| crystal | space group | system | method | result |
|---|---|---|---|---|
| wolframite-type ScTaO4 | P2/c | -3% uniaxial strain along [010], other dimensions held | vdW-DF-cx | energy difference ΔE with respect to the unstrained lattice 7.840 meV/atom; uniaxial stress σ (positive in tension) -7.218 GPa |
| magnesium aluminum nitride (Mg6Al2N) | Fm-3m | - | r²SCAN+D4 | V/N 18 Å3/atom |
| Sr-Pt-Zn-Ga compound Sr2Pt3ZnGa4 | P-4m2 | - | r²SCAN | plasma frequency 4.83 eV; vF,rms 6.26 ×10⁵ m/s; ρλ 13.7 ×10⁻¹⁶ Ω m²; lowest plasma frequency ωp 3.41 eV; maximum Drude plasma frequency 5.40 eV; ρλ along the most favorable axis 10.8 ×10⁻¹⁶ Ω m² |
| potassium barium neptunium sulfide (KBa3NpS6) | R-3c | - | r²SCAN+rVV10 | magnitude of the Np spin magnetic moment with spin-orbit coupling 2.10 Bohr magnetons |